r2SCAN run on Y2Ti2Si2C (I4/mmm) finished: 2p-projected electron count per C site in the occupied bands = 3.3, DOS-weighted average of E − EF over occupied C 2p states = -3.50 eV
r2SCAN run on La2InGaO6 (P21/c) finished: 2p-projected electron count per O site in the occupied bands = 4.9, centre of gravity of the occupied O 2p states with respect to the top of the valence band = -1.53 eV
r2SCAN+rVV10 run on U(P₂S₆)₂ (I4₁/a, No. 88) finished: 6d-projected electron count per U site in the occupied bands = 2.3, 5f-projected electron count per U site in the occupied bands = 2.8, centre of gravity of the occupied U 5f states with respect to the top of the valence band = -0.57 eV, 3p-projected electron count per P site in the occupied bands = 2.8, 3p-projected electron count per S site in the occupied bands = 4.4, centre of gravity of the occupied S 3p states with respect to the top of the valence band = -2.98 eV
r2SCAN+rVV10 run on C₃₂H₂₄N₂O₂ (P1̄, No. 2) finished: 2p-projected electron count per C site in the occupied bands = 2.8, centre of gravity of the occupied C 2p states with respect to the top of the valence band = -5.50 eV, 1s-projected electron count per H site in the occupied bands = 0.7, centre of gravity of the occupied H 1s states with respect to the top of the valence band = -6.39 eV, 2p-projected electron count per O site in the occupied bands = 4.6, centre of gravity of the occupied O 2p states with respect to the top of the valence band = -4.12 eV